Cs6GaBi3 in P21/m by r2SCAN+rVV10 => volume of the unit cell (Z = 2) 909.4 Å³
In4Al3As4Sb3 in R3m by DFT (PBEsol) => unit cell volume (hexagonal axes, 42 atoms) 1199 Å³, volume per atom 28.56 Å³
Hg2GeSe4 in Aem2 by PET-OMAD-S (machine-learned potential) => volume of the unit cell (Z = 4) 728.2 Å³
Na4ZnAs2 in R-3m by DFT (PBEsol) => cell volume V (hexagonal axes, Z = 3) 557.3 Å³
NaBHfO4 in I-4 by HISS => cell volume (Z = 2) 190.7 Å³, volume per atom 13.62 Å³
GeSi5C2 in R3m by DFT (PBEsol) => unit cell volume (hexagonal axes) 344.5 Å³, number of atoms in the cell 24
Be4Br6ICl in P1 by SevenNet-l3i5+D3(BJ) (machine-learned potential) => cell volume (12 atoms) 315.2 Å³
Cs2MnPdCl6 in P4/mmm by r2SCAN+U+rVV10 => volume of the conventional unit cell (Z = 1) 255.0 Å³
Hf5Zn2Al in Fmmm by hybrid DFT (HSE06) => conventional cell volume (Z = 4) 621.1 Å³
Ga2TeSe in R-3m by DFT (r2SCAN) => volume of the conventional unit cell (hexagonal axes, 12 atoms) 273.6 Å³
RuCu in P4/nmm by DFT (r2SCAN) => unit-cell volume (Z = 2) 50.76 Å³, volume per atom 12.69 Å³
RhCu5Al2 in R-3m by PET-OMAD-S (machine-learned potential) => volume of the conventional unit cell (hexagonal axes, Z = 3) 293.9 Å³
Ta4MgC2As in P-6m2 by DFT (r2SCAN) => cell volume 120.0 Å³, number of atoms in the cell 8, volume per atom 15.00 Å³
Sc2Ir in I4/mcm by DFT (r2SCAN) => unit cell volume 241.2 Å³, number of atoms in the cell 12
PbZnTe2 in R3m by DFT (r2SCAN) => unit cell volume (hexagonal axes, Z = 3) 442.4 Å³, volume per atom 36.87 Å³
barium pentatitanate in P2_1/c by r2SCANh => unit cell volume (68 atoms) 800.4 Å³
wurtzite magnesium telluride by DFT (PBEsol) => unit-cell volume 133.6 Å³, number of formula units Z 2
Pb4GeSn3 in Cm by DFT (r2SCAN) => volume of the conventional unit cell 589.6 Å³, number of formula units Z 2
Y3AgZn2 in P-3m1 by DFT (r2SCAN) => cell volume 138.5 Å³, number of formula units Z 1
Bi4O3S3 in C2 by MACE-MPA-0+D3(BJ) (machine-learned potential) => volume of the conventional unit cell 401.2 Å³, number of formula units Z 2, volume per atom 20.06 Å³
NaNpO(PO4) in C2/c by r2SCAN+U => volume of the conventional unit cell (Z = 4) 463.4 Å³
ZrHfCN in R3m by DFT (PBE) => unit-cell volume (hexagonal axes, 12 atoms) 148.5 Å³
ZrRh8 in I4/mmm by PET-OMat-S (machine-learned potential) => unit cell volume (18 atoms) 265.8 Å³, volume per atom 14.77 Å³
Ti2PdSi2 in P4/mbm by PET-OMat-S (machine-learned potential) => unit cell volume 148.9 Å³, number of atoms in the cell 10